DFT results

r²SCAN run on YScMg2B2 in P-4m2, #115 finished: net magnetic moment = 0.00 μB/formula unit
r²SCAN run on Cs2FeAuF6 in Fm-3m, #225 finished: net magnetic moment = 0.00 μB/formula unit
r2SCAN+rVV10 run on HfSe5 in Cmcm, #63 finished: net magnetic moment = 0.00 μB/formula unit
r²SCAN run on LiLa4VO8 in Cmmm finished: net magnetic moment = 0.00 μB/formula unit
r2SCAN+U run on LiFeSi2O6 in P4_3, #78 finished: net magnetic moment = 0.00 μB/formula unit
r²SCAN run on VSi3 in Cmcm finished: net magnetic moment = 0.00 μB/formula unit
r²SCAN run on LaCuOTe (lanthanum copper oxytelluride) in P2_1/m, #11 finished: net magnetic moment = 0.00 μB/formula unit
r²SCAN run on K3TmV2O8 in P-3m1 (remark: 4f moments left out) finished: net magnetic moment = 0.00 μB/formula unit